With DFT-r2SCAN, we obtain for rhombohedral LiH₃F₄ (R3̄c, no. 167) a unit cell volume (hexagonal axes, 48 atoms) of 389.8 Å³.
Calculations on monoclinic gallium niobate (C2/m, no. 12) with DFT-PBE yield a volume of the conventional unit cell of 307.9 Å³ and a number of formula units Z of 4.
With DFT-PBEsol, we obtain for tetragonal InGaN₂ (P4/mmm, no. 123) a cell volume of 44.78 Å³ and a number of formula units Z of 1.
Calculations on orthorhombic ordered TiSi₀.₅Ge₀.₅ (Pmmm, no. 47) with LAK yield a volume of the conventional unit cell (4 atoms) of 62.38 Å³.